Simulation summary

CrPd₄Ag (Pmmm)
functional: r2SCAN meta-GGA
density of states at the Fermi level: 0.95 per eV per atom

PdAu₂Al₆ (Immm)
functional: r2SCAN meta-GGA
density of states at the Fermi level: 0.32 per eV per atom

MoNi₂Pd₆ (C2/m)
functional: r2SCAN meta-GGA
density of states at the Fermi level: 1.03 per eV per atom

Pr6Fe13Bi (I4/mcm)
functional: r2SCAN meta-GGA
density of states at the Fermi level: 0.69 per eV per atom

NdPt₂Si₂ (P4/nmm)
functional: r2SCAN meta-GGA
density of states at the Fermi level: 0.45 per eV per atom

ZrNbIr6 (P4/mmm)
functional: r2SCAN meta-GGA
density of states at the Fermi level: 0.45 per eV per atom

Zr₂Co₃Pt (R-3m)
functional: r2SCAN meta-GGA
density of states at the Fermi level: 0.80 per eV per atom

ScSi (Pnma)
functional: r2SCAN meta-GGA
density of states at the Fermi level: 0.45 per eV per atom

Mg₄Ag₃Zn₂ (C2/m)
functional: r2SCAN meta-GGA
density of states at the Fermi level: 0.26 per eV per atom

La₃Cu₄Zn₂ (C2/m)
functional: r2SCAN meta-GGA
density of states at the Fermi level: 0.66 per eV per atom

Li₄Pt (I4/m)
functional: r2SCAN meta-GGA
density of states at the Fermi level: 0.25 per eV per atom

Zr₂RhAu₆ (C2/m)
functional: r2SCAN meta-GGA
density of states at the Fermi level: 0.37 per eV per atom

Ti₂NbBi (P4/mmm)
functional: r2SCAN meta-GGA
density of states at the Fermi level: 0.70 per eV per atom

Y2RhGeSi (C2/m)
functional: r2SCAN meta-GGA
density of states at the Fermi level: 0.41 per eV per atom

CaCu3Ge (Cmcm)
functional: r2SCAN meta-GGA
density of states at the Fermi level: 0.43 per eV per atom

thiospinel Ni₂CoS₄
functional: r2SCAN meta-GGA
density of states at the Fermi level: 0.39 per eV per atom